Computed values

Compound, Case, Functional, Remark, Standard deviation over sites of the vertical level above valence band (charge +3 to +4) [eV]
non-crystalline LaSiO (atomic ratio La:Si:O = 18.2:18.2:63.6), Pt interstitial (Pt(i)), HSE06, this method missed its lab check; a learned potential made the glass; only 2 of 6 sites gave a value, 0.12